1. tetragonal ordered W₀.₃₇₅Mo₀.₆₂₅ (P4mm): PET-MAD-S 1.6 (machine-learned potential) cell volume V 127.0 Å³, number of atoms in the cell 8
2. tetragonal LuZn₁₂ (I4/mmm): r2SCAN unit cell volume 386.9 Å³, number of atoms in the cell 26
3. orthorhombic GdV₂Fe₄Ga₆ (Immm): r2SCAN unit cell volume 390.5 Å³, number of atoms in the cell 26
4. MgHgS2 (Cm): PBE0 unit cell volume 177.4 Å³, number of atoms in the cell 8
5. trigonal Ta₄W₂Ti₃ (P-3m1): PBEsol unit cell volume 149.9 Å³, number of atoms in the cell 9
6. NaSnN (P63mc): PET-MAD-S 1.6 (machine-learned potential) cell volume (Z = 2) 105.7 Å³
7. triclinic Mg₄SnGeSi₂N₈ (P1): PBEsol unit cell volume 187.2 Å³, number of formula units Z 1
8. trigonal Ca₃YMg₂C₆P₄ (P3m1): r2SCAN cell volume V 282.4 Å³, number of formula units Z 1
9. rock-salt PbSe (Fm-3m): PBEsol conventional cell volume (Z = 4) 227.1 Å³
10. orthorhombic ErBiW₂O₉ (Pnma): HSEsol unit cell volume 687.4 Å³, number of atoms in the cell 52
11. triclinic Si₂O₃BrCl (P1): rev-vdW-DF2 unit cell volume 161.1 Å³, number of formula units Z 1, volume per atom 23.02 Å³
12. orthorhombic HIrS₂ (Pmn2₁): rev-vdW-DF2 unit cell volume 127.8 Å³, number of formula units Z 2
13. orthorhombic MgZnHgTe₃ (Imm2): PET-OMAD-S (machine-learned potential) unit cell volume (Z = 2) 382.8 Å³, volume per atom 31.90 Å³
14. tetragonal ZrInSn₂ (P4/mmm): r²SCAN-L unit cell volume (Z = 1) 94.98 Å³, volume per atom 23.74 Å³
15. Pu2Rh3As (R-3m): r2SCAN cell volume (hexagonal axes) 317.5 Å³, number of formula units Z 3
16. MoO(PO4) (P4/n): r²SCAN+U+rVV10 unit cell volume 158.9 Å³, number of atoms in the cell 14, volume per atom 11.35 Å³
17. Y2FeS5 (I4/mmm): r²SCAN+rVV10 unit cell volume (16 atoms) 304.3 Å³, volume per atom 19.02 Å³
18. cubic W₇Co (Im-3m): PET-OMat-S (machine-learned potential) unit-cell volume 249.9 Å³, number of formula units Z 2, volume per atom 15.62 Å³
19. tetragonal ordered Ga₀.₅Al₀.₅Sb (P-4m2): r2SCAN unit cell volume 116.9 Å³, number of atoms in the cell 4, volume per atom 29.22 Å³
20. tetragonal ordered Cs₀.₅Rb₀.₅Br (P4/mmm): LDA unit cell volume 161.4 Å³, number of atoms in the cell 4
21. Sr2CuO3 (Immm): SevenNet-0 (machine-learned potential) unit-cell volume (Z = 2) 178.9 Å³
22. cubic MgO (magnesium oxide) (Fm-3m): r²SCAN+D3(BJ)-ATM volume of the unit cell 73.62 Å³, number of atoms in the cell 8, volume per atom 9.203 Å³
23. monoclinic LiMgCl₃ (C2/m): r²SCAN+rVV10 volume of the conventional unit cell (20 atoms) 400.4 Å³
24. orthorhombic KBaVO₄ (Pnma): r²SCAN+rVV10 cell volume V 465.9 Å³, number of atoms in the cell 28, volume per atom 16.64 Å³
25. rock-salt zirconium monoxide: r2SCAN unit cell volume 95.80 Å³, number of formula units Z 4
26. trigonal HgSnS (P3m1): LDA cell volume V (Z = 1) 67.68 Å³
27. orthorhombic SrZrO₃ (SZO) (Pnma): PET-OMAD-S (machine-learned potential) unit cell volume (20 atoms) 272.9 Å³
28. monoclinic Sr₂YScAg₄Zn₄ (C2/m): PBEsol cell volume 528.8 Å³, number of atoms in the cell 24
29. tetragonal Ru₂NiGa₂ (I4mm): r2SCAN volume of the unit cell (10 atoms) 129.7 Å³, volume per atom 12.97 Å³
30. trigonal SnGe₇C₄ (P3m1): r²SCAN+rVV10 cell volume 189.8 Å³, number of formula units Z 1
31. BeZnO2 (I-42d): r²SCAN-L unit cell volume 145.1 Å³, number of formula units Z 4
32. Bi2Ir2O7 (Fd-3m): r2SCAN volume of the conventional unit cell (88 atoms) 1104 Å³